First-principles data

Within r2SCAN meta-GGA, tetragonal V₄CrRu₆Te (I4/mmm) is found to have a conventional cell volume (Z = 4) of 751.2 Å³.

InGaSbAs (P3m1) was studied in DFT (PBEsol), where its cell volume V equals 113.9 Å³ and its number of formula units Z equals 1.

monoclinic PbN₃Cl (P2₁/m) was studied in DFT (PBEsol), where its volume of the conventional unit cell equals 166.8 Å³ and its number of formula units Z equals 2.

Within vdW-DF-cx, hexagonal tribromoborane (P6₃/m) is found to have a unit cell volume of 219.3 Å³ and a number of atoms in the cell of 8.

rhombohedral ScSbSe₃ (R3m) was studied in optB86b-vdW, where its volume of the unit cell (hexagonal axes, Z = 3) equals 380.9 Å³.

Within DFT (PBEsol), monoclinic Co₂Pd₂GeSi₃ (Pm) is found to have a volume of the unit cell of 105.7 Å³ and a number of formula units Z of 1.

Within DFT (PBEsol), monoclinic WPt₂Ni₂ (C2/m) is found to have a cell volume V of 132.2 Å³ and a number of atoms in the cell of 10.

cubic MgZnPt₆O₈ (Pm-3) was studied in MACE-MPA-0 (machine-learned potential), where its conventional cell volume (16 atoms) equals 194.0 Å³.

Within DFT-LDA, β-strontium bromide (Fm-3m) is found to have a volume of the conventional unit cell (Z = 4) of 374.2 Å³.

orthorhombic BaSrSm₂Se₄S (Cmc2₁) was studied in DFT (PBE), where its volume of the conventional unit cell (36 atoms) equals 1096 Å³.

Within r2SCAN+rVV10, hexagonal tantalum monosulfide (P-6m2) is found to have a volume of the conventional unit cell (2 atoms) of 30.44 Å³.

monoclinic AuI₂ (C2/m) was studied in r2SCAN+rVV10, where its conventional cell volume (Z = 2) equals 208.0 Å³ and its volume per atom equals 34.67 Å³.

rhombohedral potassium germanium chloride (R3c) was studied in r2SCAN meta-GGA, where its cell volume V (hexagonal axes) equals 951.3 Å³ and its number of atoms in the cell equals 30.

Within WC, V2MoRu (Fm-3m) is found to have a volume of the unit cell of 218.7 Å³ and a number of formula units Z of 4.

trigonal CdHg₅Te₆ (P3m1) was studied in DFT (PBEsol), where its cell volume equals 414.7 Å³ and its number of atoms in the cell equals 12.

hexagonal Ni₂SbTe₂ (P6₃/mmc) was studied in r2SCAN meta-GGA, where its conventional cell volume equals 217.0 Å³, its number of formula units Z equals 2 and its volume per atom equals 21.70 Å³.